Formula & Space group & System & Functional & Remark & Result \\
\hline
Tb3CuSnS7 & P63 & V_Tb defect, Δμ at the growth limit of lowest defect ΔH_f & r²SCAN with HSE06 band edges & - & formation energy in the +1 charge state with the Fermi level at the valence band maximum 2.52 eV; formation energy in the 0 charge state with the Fermi level at the valence band maximum 3.63 eV; formation energy in the -2 charge state with the Fermi level at the valence band maximum 4.65 eV; formation energy in the -3 charge state with the Fermi level at the valence band maximum 5.88 eV \\
ordered In0.2Ga0.8P & Imm2 & - & PET-OMat-S (machine-learned potential) & - & bulk modulus K 71 GPa \\
TiSi2(010) [Cmcm]/chalcopyrite CuAlTe2(110) & - & - & r²SCAN+rVV10 & - & closest atomic contact across the interface 2.36 Å; interfacial dipole shift -0.950 eV \\
Sr2CoTaO6 & Fm-3m & F_O defect & DFT-HSE06 & - & (0/1+) CTL above the VBM 2.54 eV; donor ionization energy (0/1+) 1.44 eV \\
glassy indium-arsenic-selenium (17 at.% In, 26 at.% As and 57 at.% Se) & - & - & r²SCAN+rVV10 & a learned potential made the glass & harmonic vibrational heat capacity per unit mass at 100 K 0.214 J g⁻¹ K⁻¹; harmonic vibrational heat capacity per unit mass at 150 K 0.252 J g⁻¹ K⁻¹; harmonic vibrational heat capacity per unit mass at 200 K 0.270 J g⁻¹ K⁻¹; harmonic vibrational heat capacity per unit mass at 250 K 0.279 J g⁻¹ K⁻¹; harmonic vibrational heat capacity per unit mass at 300 K 0.284 J g⁻¹ K⁻¹; harmonic vibrational heat capacity per unit mass at 400 K 0.290 J g⁻¹ K⁻¹ \\
MgZn7Se8 & F-43m & Hf on Mg's site & DFT-HSE06 & further charges may be stable & FWHM at 300 K of the luminescence from hole capture by a centre of charge +1 0.29 eV \\
Ba2Sm2Fe4O11 & Cmmm & - & r²SCAN+U & - & largest local spin moment inside an atomic sphere, neglecting 4f moments 3.82 μ_B \\
V4CH3 & R-3m & - & DFT-r2SCAN & - & unscreened Drude ħω_p 3.23 eV; lowest bare plasma energy over all polarisations 2.62 eV; energy of the lowest plasmon mode 13.21 eV; −Re(ε)/Im(ε) at a wavelength of 633 nm 0.12; solar-weighted absorptance of an optically thick sample 38 %; visible transmittance T_vis at a film thickness of 10 nm 21 % \\